DFT results

Within r²SCAN, CaZnGeSb<sub>2</sub> (space group P-6m2) is found to have a unit cell volume of 290.3 Å³ and a number of atoms in the cell of 10.
Within r²SCAN, ordered Cd<sub>0.5</sub>Zn<sub>0.5</sub>Se (space group P-4m2) is found to have a unit cell volume of 102.5 Å³, a number of atoms in the cell of 4 and a volume per atom of 25.62 Å³.
Within r²SCAN, MgNb<sub>2</sub>Ir<sub>3</sub> (space group P4/mmm) is found to have a unit cell volume (Z = 1) of 93.85 Å³ and a volume per atom of 15.64 Å³.
PdCuGa2 (space group P4/mmm) was studied in HSE, where its unit cell volume (4 atoms) equals 56.76 Å³ and its volume per atom equals 14.19 Å³.
Ga<sub>4</sub>PAs<sub>2</sub>Sb (space group I-4) was studied in r2SCANh, where its unit cell volume equals 373.0 Å³ and its number of formula units Z equals 2.
MgRh2Ge (space group Fm-3m) was studied in r²SCAN, where its unit cell volume (Z = 4) equals 221.6 Å³ and its volume per atom equals 13.85 Å³.
ordered Mg<sub>0.75</sub>Zn<sub>0.25</sub>S (space group R3m) was studied in MACE-MPA-0 (machine-learned potential), where its unit cell volume (hexagonal axes, 24 atoms) equals 539.1 Å³ and its volume per atom equals 22.46 Å³.
ZnRh<sub>2</sub>NiC (space group P4/mmm) was studied in GGA-PBEsol, where its unit cell volume (5 atoms) equals 59.05 Å³.